DFT results

formula  symmetry  theory  result
Ta  Im-3m  r²SCAN  unit cell volume 36.10 Å³; number of atoms in the cell 2
Sn3GeO8  R-3  HISS  cell volume (hexagonal axes) 364.0 Å³; number of atoms in the cell 36
In2B4PSb5  P3m1  PET-MAD-S 1.6 (machine-learned potential)  cell volume (12 atoms) 264.5 Å³
MgVO2  #12  r²SCAN  unit-cell volume (Z = 2) 76.53 Å³
Ta3N  #139  r²SCAN  unit cell volume (8 atoms) 117.5 Å³; volume per atom 14.69 Å³
CaMgSe2  #166  LDA  unit cell volume (hexagonal axes, 12 atoms) 263.2 Å³; volume per atom 21.93 Å³
MgIn2S2Te2  #5  HSE06  volume of the conventional unit cell 433.9 Å³; number of atoms in the cell 14; volume per atom 30.99 Å³
Ti2MoIn  #225  r²SCAN  unit cell volume (Z = 4) 273.8 Å³
AgCu2AsS4  #121  PBEsol  unit cell volume (16 atoms) 303.2 Å³
α-quartz SiO2  #154  PBEsol  unit cell volume (Z = 3) 116.1 Å³
Ti2SiN  #166  r²SCAN  unit-cell volume (hexagonal axes, 12 atoms) 150.0 Å³
VTaO4  Cmc21  PBEsol  cell volume 273.8 Å³; number of atoms in the cell 24